When S on Cd's site in Mg2CdS3 (space group Fdd2) (in the growth that favours it most) is calculated with r2SCAN with HSE06 band edges, the energy of defect formation with the Fermi level at the gap centre is 2.16 eV. We ran r2SCAN+rVV10 with HSE06 band edges on a Sb vacancy (V_{Sb}) in CdSnSbP (space group Cc) (under the most favorable growth conditions for the defect) (remark: further charges may be stable) and found that its energy of defect formation with the Fermi level at the gap centre is 1.54 eV.